1. NiSb2O4 (P42/mbc): r2SCAN+U with independent particles and r2SCAN+U's gap, where absorption reaches 1 per μm (remark: 0.31 eV above the gap) E(α = 1 μm⁻¹) 2.75 eV